Computed values

DFT (HSE06) predicts that Mn₂FeO₃ (space group C2/m, No. 12) (start: HSE06) has an energy gap E_g of the HSE06 starting point for one-shot GW of 2.15 eV.
DFT (HSE06) predicts that Co2F3 (space group R-3c) (start: HSE06) has an energy gap E_g of the HSE06 starting point for one-shot GW of 1.85 eV.
DFT (HSE06) gives Mn₃O₄ (space group I4₁/amd, No. 141) (start: HSE06) an energy gap E_g of the HSE06 starting point for one-shot GW of 2.76 eV.
DFT (HSE06) gives CdMn₂O₃ (space group P3̄m1, No. 164) an energy gap E_g of the HSE06 starting point for one-shot GW of 1.50 eV.
DFT (HSE06) gives LiVO₂ (space group C2/m, No. 12) an energy gap E_g of the HSE06 starting point for one-shot GW of 2.44 eV.
DFT (HSE06) gives CrVO₄ (space group Cc, No. 9) (start: HSE06) an energy gap E_g of the HSE06 starting point for one-shot GW of 2.07 eV.
DFT (HSE06) predicts that NiAs-type MnSe (space group P63/mmc) has an energy gap E_g of the HSE06 starting point for one-shot GW of 2.16 eV.
DFT (HSE06) gives cubic perovskite KCoF₃ an energy gap E_g of the HSE06 starting point for one-shot GW of 5.09 eV.
DFT (HSE06) predicts that ilmenite-type NiMnO₃ (start: HSE06) has an energy gap E_g of the HSE06 starting point for one-shot GW of 3.29 eV.
DFT (HSE06) gives CrMoO4 (space group Cmmm) (start: HSE06) an energy gap E_g of the HSE06 starting point for one-shot GW of 0.83 eV.